Calculated properties

[HSE06] Ca2BiO6As (Cmc21, orthorhombic), Ca vacancy: ε(+/2+) − E_v = 0.64 eV, E_c − ε(+/2+) = 3.88 eV
[r²SCAN with HSE06 band edges] Y2BaSi2O7F2 (P-1, triclinic), P atom occupying a Si lattice site, Wyckoff 2i, at 0.37 0.75 0.57 in direct coordinates: ε(3−/−) − E_v = 5.83 eV, E_c − ε(3−/−) = 1.09 eV
[HSE06] ZrSe3 (P21/m, monoclinic), Sb atom occupying a Se lattice site, on the 2e position, fractional coordinates 0.61, 0.25, 0.83: ε(2+/3+) − E_v = 0.06 eV, E_c − ε(2+/3+) = 0.98 eV, ε(+/2+) − E_v = 0.14 eV, E_c − ε(+/2+) = 0.90 eV, ε(0/+) − E_v = 0.38 eV, E_c − ε(0/+) = 0.66 eV
[r2SCAN] baddeleyite (ZrO2), Mg atom occupying a Zr lattice site adjacent to a Hf atom occupying a Zr lattice site: ε(2−/0) − E_v = 0.55 eV
[DD-RSH-CAM] ZnSr2O3 (Pnma, orthorhombic), interstitial H atom: ε(−/+) − E_v = 4.51 eV, E_c − ε(−/+) = 1.27 eV
[HSE06] hafnon (HfSiO4), interstitial H atom adjacent to a P atom occupying a Si lattice site (remark: some electrons of P_Si–H_i(-4) may be the host's own; the host may rearrange around P_Si–H_i(-6); some electrons of P_Si–H_i(-6) may be the host's own; P_Si–H_i(-6) may not be converged): ε(6−/4−) − E_v = 6.90 eV, E_c − ε(6−/4−) = 0.34 eV
[r²SCAN+rVV10 with HSE06 band edges] AlGaInSb3 (Imm2, orthorhombic), Mg atom occupying an Al lattice site: ε(−/0) − E_v = 0.02 eV, E_c − ε(−/0) = 0.93 eV
[PBE0] monoclinic HfO2, S atom occupying an O lattice site adjacent to a Ba atom occupying a Hf lattice site: ε(0/2+) − E_v = 2.69 eV, ε(2−/0) − E_v = 3.14 eV